DFT results

WMoC2 (Pmc21), 2 + 2 superlattice / DFT-PBEsol / avg. distance from Mo to its 6 NNs: 2.189 Å